Simulation summary

Within r2SCAN+D4, La₂Te₂S [R3̄m] (biaxial ε∥ = +3%, (0001) plane) is found to have an effective mass of electrons of 0.78 m_0.

Within AM05, ordered Mg₀.₃₇₅Zn₀.₆₂₅O [Pm] is found to have an effective mass of electrons of 0.23 m_0.